DFT results

r2SCAN+rVV10 run on Ir(111)/ZnTiO3(0001) interface finished: interfacial separation = 2.07 Å
hybrid DFT (HSE06) run on ordered ZnTe0.125Se0.875 (F-43m, no. 216), Se_Zn, on the 16e position, fractional coordinates 0.13, 0.13, 0.13 (remark: further charges may be stable) finished: no-phonon line energy for electron trapping by the defect in charge state +1 = 1.67 eV, relaxation energy E_rel (electron capture, initial charge +1) = 0.60 eV, average phonon energy ⟨ħω⟩ for electron trapping at a defect of charge +1 = 21 meV, lower bound on the HR factor for electron capture at charge +1 = 28.5, classical electron capture barrier ΔE_b (initial charge +1) = 0.48 eV, emission peak energy for radiative electron capture in charge state +1 = 1.07 eV
optB88-vdW run on InAl4Sb3As2 (R3m, no. 160) finished: m_h* (harmonic average over directions) = 0.149 m_0
PET-OMAD-S (machine-learned potential) run on BaSr2CaSe4 (Cmmm, no. 65), (010) plane strained biaxially by +1.5%, remaining dimensions unchanged finished: energy relative to the unstrained structure = 4.474 meV/atom, mean in-plane stress (negative in compression) = 1.540 GPa
DFT (r2SCAN) run on Ti4CuZn5 (P4/mmm) finished: elastic stiffness constant C11 = 198 GPa, elastic stiffness constant C12 = 59.9 GPa, elastic stiffness constant C13 = 94.1 GPa, elastic stiffness constant C33 = 169 GPa, elastic stiffness constant C44 = 108 GPa, elastic stiffness constant C66 = 49.0 GPa
HSE06+D3 run on SbNS2Cl6 (Immm, no. 71), under an applied pressure of 6 GPa finished: distance from antimony to the furthest atom in its first coordination sphere = 2.358 Å, (V − V_0)/V_0 = -23.22 %
Boltzmann equation in r2SCAN run on Ti2CoCuSn2 (P-4m2, no. 115), temperature: 300 finished: r2SCAN direction-averaged lattice thermal conductivity κ_L at 300 K = 12.0 W/mK, smallest principal value of the lattice thermal conductivity tensor at 300 K from the Boltzmann transport equation with r²SCAN = 10.21 W/mK, ratio of κ_L in the most conductive direction to that in the least conductive at 300 K (Boltzmann transport, r²SCAN) = 1.27, mean ratio of phonon line width to phonon frequency at 300 K (DFT-BTE, r2SCAN) = 0.64 %, off-diagonal fraction κ_OD/κ_L at 300 K (BTE, r2SCAN) = 0.95 %
hybrid DFT (HSE06) run on ordered CdTe0.75S0.25 (R3m, no. 160) finished: formation enthalpy = -0.60 eV/atom